Calculated properties

DFT-PBEsol predicts that Al3Te2 (space group R-3m, rhombohedral) has a cell volume per atom of 23.6 Å³ per atom.